Simulation summary

| Compound | Symmetry | Theory | Remark | Result | experimental value |
|---|---|---|---|---|---|
| Ca3Al2N4 | Pnnm | r2SCAN | - | energy above the hull (EAH) 33 meV/atom; E_coh 4.93 eV per atom; crystallographic density D_x 3.14 g/cm^3 | Ca3Al2N4 (monoclinic, first polymorph): density = 3.097 g/cm³ (single crystal, calculated from X-ray cell) |
| tungsten trioxide | Im-3 | r²SCAN with spin–orbit coupling | The undoped crystal's own electrons and holes change the coefficient by 10 μV/K or more up to 10¹⁹ per cm³ at 900 K, and the second set's often at heavier doping and lower temperature too. Those values, of which some even have their sign reversed, hang on the gap, and on giving electrons and holes the same relaxation time. r2SCAN usually makes a gap too narrow. HSE06 gives these bands a gap of 1.89 eV | equilibrium electron-hole pair density of the undoped crystal at 600 K 8.2e+15 per cm³; equilibrium electron-hole pair density of the undoped crystal at 900 K 5.5e+17 per cm³ | - |
| ScSe | P63/mmc | r2SCAN | - | interband ε_2 at 0.5 eV 13; interband ε_2 at 0.75 eV 25; interband ε_2 at 1 eV 28; interband ε_2 at 1.25 eV 14; interband ε_2 at 1.5 eV 12; interband ε_2 at 2 eV 11 | - |
| CuTi4N3 | P63/mmc | r2SCAN | - | mean atoms-in-molecules (AIM) basin volume for Cu 19.2 Å³; mean atoms-in-molecules (AIM) basin volume for Ti 8.7 Å³; mean atoms-in-molecules (AIM) basin volume for N 11.1 Å³ | - |